Simulation summary

[r²SCAN] bismuth copper selenium oxide [P4/nmm, no. 129]: total magnetic moment = 0.00 μB per formula unit
[r²SCAN] RaSrHf₂O₆ [P4₂/mcm, no. 132]: total magnetic moment = 0.00 μB per formula unit
[r²SCAN] Mn₇Pt₉ [I4/mmm, no. 139]: total magnetic moment = 4.17 μB per formula unit
[GGA-PBEsol] Cr2PdNi3P3 [Amm2] (remark: another spin order may be lower): total magnetic moment = 3.01 μB per formula unit
[r2SCAN+rVV10] orthorhombic palladium diselenide [Pbca, no. 61]: total magnetic moment = 0.00 μB per formula unit
[GGA-PBE] LiScHf₂Ge₂ [P4̄m2, no. 115]: total magnetic moment = 0.00 μB per formula unit
[r²SCAN] Pt2PdFe3 [P3m1] (remark: another spin order may be lower): total magnetic moment = 10.17 μB per formula unit
[r2SCAN+rVV10] YSeI [Pmmn]: total magnetic moment = 0.00 μB per formula unit
[r2SCAN+rVV10] LiBeBO₃ [P1̄, no. 2]: total magnetic moment = 0.00 μB per formula unit
[rev-vdW-DF2] tetragonal bismuth(III) oxychloride: total magnetic moment = 0.00 μB per formula unit
[r²SCAN] Li₂NiSi [P4/nmm, no. 129]: total magnetic moment = 0.00 μB per formula unit
[vdW-DF3-opt2] CuPO₄ [C2/c, no. 15]: total magnetic moment = 0.00 μB per formula unit
[r²SCAN] YbCN₂ [R3̄m, no. 166]: total magnetic moment = 0.00 μB per formula unit
[r²SCAN] Nb₄CoSi [P4/mcc, no. 124]: total magnetic moment = 0.00 μB per formula unit
[r²SCAN] Ni₆MnFe₅ [Cm, no. 8] (remark: another spin order may be lower): total magnetic moment = 22.23 μB per formula unit
[r²SCAN] Hf3Au2N2 [R-3m]: total magnetic moment = 0.00 μB per formula unit
[r2SCAN+rVV10] Cs₂LiFe(CN)₆ [Fm3̄m, no. 225] (remark: the magnetic order is undecided): total magnetic moment = 1.00 μB per formula unit
[r²SCAN] NiMnI₂ [R3m, no. 160] (remark: the magnetic order is undecided): total magnetic moment = 0.00 μB per formula unit
[HSE] TaNb₂O₆ [P2₁/c, no. 14]: total magnetic moment = 0.00 μB per formula unit
[HSE] Ag₂FeSnS₄ [Fmm2, no. 42]: total magnetic moment = 0.00 μB per formula unit
[r²SCAN] Co5Ga2Ge2 [R-3m]: total magnetic moment = 0.00 μB per formula unit
[r²SCAN] rhombohedral Y2Fe17 [R-3m]: total magnetic moment = 42.98 μB per formula unit
[r²SCAN] NbW₉ [Cmmm, no. 65]: total magnetic moment = 0.00 μB per formula unit
[HSE] Cs₄Ag₂TiWS₈ [C2, no. 5]: total magnetic moment = 0.00 μB per formula unit